DFT-r2SCAN predicts that MgZn$_3$(CO$_3$)$_4$ (space group R$\bar{3}$, rhombohedral) (at a temperature of 600 K) has an a-axis κ$_{ph}$ within one 100 nm crystallite of 2.6 W/m-K, a lattice thermal conductivity κ$_L$ of an individual 100 nm crystallite along the b axis of 2.6 W/m-K and a lattice contribution to the thermal conductivity along c within one grain of size 100 nm of 2.2 W/m-K.
r2SCAN+rVV10 predicts that LaBiSe$_3$ (space group P2$_1$/m, monoclinic) (at a temperature of 600 K) has an a-axis κ$_{ph}$ within one 100 nm crystallite of 0.47 W/m-K, a lattice thermal conductivity κ$_L$ of an individual 100 nm crystallite along the b axis of 0.86 W/m-K and a lattice contribution to the thermal conductivity along c within one grain of size 100 nm of 0.65 W/m-K.
r2SCAN+rVV10 gives Pb$_2$HgO$_2$Cl$_2$ (space group C2/m, monoclinic) (at a temperature of 300 K) an a-axis κ$_{ph}$ within one 100 nm crystallite of 1.1 W/m-K, a lattice thermal conductivity κ$_L$ of an individual 100 nm crystallite along the b axis of 1.0 W/m-K and a lattice contribution to the thermal conductivity along c within one grain of size 100 nm of 0.70 W/m-K.
DFT-r2SCAN predicts that K$_2$Hf$_2$O$_5$ (space group Pnna, orthorhombic) (at a temperature of 300 K) has an a-axis κ$_{ph}$ within one 100 nm crystallite of 1.6 W/m-K, a lattice thermal conductivity κ$_L$ of an individual 100 nm crystallite along the b axis of 1.6 W/m-K and a lattice contribution to the thermal conductivity along c within one grain of size 100 nm of 1.3 W/m-K.
r2SCAN+rVV10 gives Ge3Te2Se (space group P3m1) (at 600 K) an a-axis κ$_{ph}$ within one 100 nm crystallite of 1.2 W/m-K, a lattice thermal conductivity κ$_L$ of an individual 100 nm crystallite along the b axis of 1.2 W/m-K and a lattice contribution to the thermal conductivity along c within one grain of size 100 nm of 0.61 W/m-K.
DFT-r2SCAN gives KBe$_2$(BO$_3$)F$_2$ (space group R32, rhombohedral) (at a temperature of 300 K) an a-axis κ$_{ph}$ within one 100 nm crystallite of 4.1 W/m-K, a lattice thermal conductivity κ$_L$ of an individual 100 nm crystallite along the b axis of 4.1 W/m-K and a lattice contribution to the thermal conductivity along c within one grain of size 100 nm of 1.0 W/m-K.
DFT-r2SCAN gives NbSiO$_4$ (space group I4$_1$/amd, tetragonal) (at a temperature of 600 K) an a-axis κ$_{ph}$ within one 100 nm crystallite of 6.5 W/m-K, a lattice thermal conductivity κ$_L$ of an individual 100 nm crystallite along the b axis of 6.5 W/m-K and a lattice contribution to the thermal conductivity along c within one grain of size 100 nm of 9.9 W/m-K.
DFT-r2SCAN predicts that SrP2 (space group P21/c) (at 300 K) has an a-axis κ$_{ph}$ within one 100 nm crystallite of 1.2 W/m-K, a lattice thermal conductivity κ$_L$ of an individual 100 nm crystallite along the b axis of 0.92 W/m-K and a lattice contribution to the thermal conductivity along c within one grain of size 100 nm of 1.1 W/m-K.
r2SCAN+rVV10 gives Mn$_2$VSe$_6$ (space group C2/m, monoclinic) (at a temperature of 600 K) (remark: metallic, and in good metals electrons carry most of the heat; the lattice part leaves out scattering by electrons, so may be too high) an a-axis κ$_{ph}$ within one 100 nm crystallite of 1.2 W/m-K, a lattice thermal conductivity κ$_L$ of an individual 100 nm crystallite along the b axis of 3.1 W/m-K and a lattice contribution to the thermal conductivity along c within one grain of size 100 nm of 1.1 W/m-K.
DFT-r2SCAN gives Al$_2$CO (space group Pna2$_1$, orthorhombic) (at a temperature of 600 K) an a-axis κ$_{ph}$ within one 100 nm crystallite of 9.7 W/m-K, a lattice thermal conductivity κ$_L$ of an individual 100 nm crystallite along the b axis of 12 W/m-K and a lattice contribution to the thermal conductivity along c within one grain of size 100 nm of 12 W/m-K.
r2SCAN+rVV10 predicts that CsAu$_3$Se$_2$ (space group P$\bar{3}$m1, trigonal) (at a temperature of 300 K) has an a-axis κ$_{ph}$ within one 100 nm crystallite of 0.48 W/m-K, a lattice thermal conductivity κ$_L$ of an individual 100 nm crystallite along the b axis of 0.48 W/m-K and a lattice contribution to the thermal conductivity along c within one grain of size 100 nm of 0.33 W/m-K.
r2SCAN+rVV10 predicts that Rb2AgSb (space group Cmcm) (at 300 K) has an a-axis κ$_{ph}$ within one 100 nm crystallite of 0.75 W/m-K, a lattice thermal conductivity κ$_L$ of an individual 100 nm crystallite along the b axis of 0.51 W/m-K and a lattice contribution to the thermal conductivity along c within one grain of size 100 nm of 0.66 W/m-K.